Simulation summary

D022 ZrAl3 | AM05 | computed band-gap energy 0.00 eV [measured: ZrAl3 (tetragonal, I4/mmm): band gap = 0 eV (a metal, no gap)]
Li8TaNb7O24 (R3, no. 146) | r2SCAN + SOC | valence-band spin-splitting energy 15 meV | conduction-band spin splitting Δ_c 67 meV
Zn4MnTe5 (Cm), (30-2) surface, ending in Zn4MnTe5 over Zn4MnTe5 | r2SCAN+rVV10 | averaged surface energy E_surf 0.46 J m⁻² | mean direction-averaged surface stress (tensile positive) 0.3 N/m
CaScSn6 (P4/mmm, no. 123) | r2SCAN | rigidity modulus 21.5 GPa | Young's modulus E 57.3 GPa | Poisson's ratio σ 0.33 | mass per unit volume 6.52 g/cm^3 | bulk modulus of elasticity 56.7 GPa | universal anisotropy index A^U 0.64
Rb3Nd2TbTe6 (C2/m, no. 12) | r2SCAN+rVV10 | m_e* 0.49 m_0
(110)-oriented ordered Mg0.75Zn0.25S surface (Pmn21, no. 31) | r2SCAN | surface energy γ 0.59 J m⁻²
LaY3S6 (P21/m, no. 11) | r2SCAN + SOC | undoped Seebeck coefficient at 900 K -83 μV K⁻¹
Tl6AlGaPtO8 (F-43m) | EV93 | computed E_g (direct) 1.073 eV
TiS (P-6m2, no. 187) | r2SCAN | titanium electric field gradient (V_zz) 0.42 ×10²¹ V/m² | η of the EFG at Ti 0.00 | magnitude of the Ti quadrupole coupling constant 2.54 MHz | maximum titanium nuclear quadrupole resonance (NQR) frequency 0.543 MHz | sulfur electric field gradient (V_zz) 0.67 ×10²¹ V/m² | η of the EFG at S 0.00
Ba3Mg9Ag2 (Immm) | r2SCAN | ρλ along the worst axis 28.4 ×10⁻¹⁶ Ω m²
tetragonal MoSi2(001) on top of cubic BP(100) | r2SCAN+rVV10 | minimum atom–atom distance between film and substrate 1.97 angstrom
NiSeO4 (Cmcm, no. 63) | r2SCAN+U | average on-site plus induced spin moment μ_s per Ni 2 μB
MoAlSi (Fdd2) | SOGGA | electronic density of states near the Fermi level (within about 0.2 eV) 0.600 states/eV per atom
C15H14BrNO4 (P1, no. 1) | HSE06 | computed direct gap E_g^dir 5.62 eV | computed electronic band gap E_g with SOC included 5.61 eV
Ta3WMn4 (Pmmm, no. 47) | r2SCAN | volume-specific absorption cross-section σ_abs/V of a small sphere in H₂O (400–700 nm) 7.0 μm²/μm³ | volume-specific absorption cross-section σ_abs/V of a small sphere in H₂O (700–1350 nm) 2.4 μm²/μm³
Cmcm ZrSi2(001) on R-3c TeO3(11-20) | r2SCAN+rVV10 | minimum atom–atom distance between film and substrate 1.64 angstrom | dipole potential step across the interface -2.15 eV